HSE06 predicts that NaMo2O13P3 (P-1) has a sizes of the largest moments within atomic spheres (Mo) of 0.42 μB.
r2SCAN with HSE06 band edges gives In_Sn in foordite tin niobate an emission width at 300 K (hole capture at charge -1) of 0.50 eV.
HSE06 gives neutral Vac_Te (site 5 of 5) in Mo3WSe3Te5 (P1) (24 atoms per supercell, pure elements as reference) (remark: doubtful: it includes the strain energy of another functional's geometry) a defect formation energy of 2.85 eV.
r²SCAN gives SrIn6Sn2 (P4/mmm) an electrons per atom (filled shells, Sn 5p) of 3.0 and a band centre from the Fermi level (filled shells, Sn 5p) of -2.53 eV.